DFT results

MgHfNi2Bi2 [I-42d], (110) surface, 6.5 Å film | PBEsol | mean distance to the nearest neighbour: 2.591 Å | distance between the film's outermost nuclei: 4.825 Å | shortest distance between two atoms: 2.480 Å
langasite-type Sr3Fe3Si2NbO14, moments aligned ↑↑↓ | PBEsol | mean distance to the nearest neighbour: 1.847 Å
VO2 [Cmcm], (1 0 0) facet, 8.4 Å thick film | r2SCAN | mean distance to the nearest neighbour: 1.739 Å | distance between the film's outermost nuclei: 7.883 Å | shortest distance between two atoms: 1.675 Å
CaLaAgTe3 [P2_1/m], (0 0 1) facet, 9.5 Å thick film | PBEsol | mean distance to the nearest neighbour: 2.970 Å | distance between the film's outermost nuclei: 7.134 Å | shortest distance between two atoms: 2.772 Å
LiYS2 [I41/amd], (001) surface, 11.0 Å film | HSE06 | mean distance to the nearest neighbour: 2.628 Å | distance between the film's outermost nuclei: 8.773 Å | shortest distance between two atoms: 2.534 Å
L12 Pd3Sn, (3 1 1) facet, 3.6 Å thick film | PBEsol | mean distance to the nearest neighbour: 2.680 Å | distance between the film's outermost nuclei: 2.409 Å | shortest distance between two atoms: 2.652 Å
CaLa5 [P4/mmm], (1 1 0) facet, 5.1 Å thick film | r2SCAN | mean distance to the nearest neighbour: 3.494 Å | distance between the film's outermost nuclei: 2.933 Å | shortest distance between two atoms: 3.287 Å
SnPtS4 [Imma], using the SnPtSe4 cell parameters | r2SCAN | mean distance to the nearest neighbour: 2.468 Å | mean distance from the S site to its 3 nearest neighbours: 2.541 Å
ZrCoBC [P4/nmm], (1 0 0) facet, 10.1 Å thick film | r2SCAN | mean distance to the nearest neighbour: 1.828 Å | distance between the film's outermost nuclei: 8.561 Å | shortest distance between two atoms: 1.494 Å
Ca2AgBiS4 [P2/m], on the lattice of Ca2AgBiSe4 | r2SCAN | mean distance to the nearest neighbour: 2.923 Å | mean distance from the S site to its 6 nearest neighbours: 2.958 Å
VAlO3 [P6_3/mmc], 90° spin spiral | PBEsol | mean distance to the nearest neighbour: 1.889 Å
ScHfN2 [P4/mmm], (110) surface, 11.2 Å film | r2SCAN | mean distance to the nearest neighbour: 2.192 Å | distance between the film's outermost nuclei: 9.016 Å | shortest distance between two atoms: 2.098 Å
Pb4SnSSe4 [R3m], (11-20) facet, 4.3 Å thick film | HSE06 | mean distance to the nearest neighbour: 2.766 Å | distance between the film's outermost nuclei: 2.202 Å | shortest distance between two atoms: 2.632 Å
Cd5Se4Te [I-4], (1 0 0) facet, 19.5 Å thick film | HSE06 | mean distance to the nearest neighbour: 2.614 Å | distance between the film's outermost nuclei: 19.26 Å | shortest distance between two atoms: 2.444 Å
CaIrAl4Si2 [P4/mmm], shear strain of +2.4% between the [100] and [001] directions | r2SCAN | mean distance to the nearest neighbour: 2.543 Å | shortest distance from Ca to its first shell of neighbours: 3.131 Å | longest distance from Ca to its first shell of neighbours: 3.524 Å
Pb4CdS3Se2 [I4mm], +2.25% equibiaxial strain in (110), other strain components zero | HSE06 | mean distance to the nearest neighbour: 2.782 Å | shortest distance from Se to its first shell of neighbours: 2.779 Å | longest distance from Se to its first shell of neighbours: 3.502 Å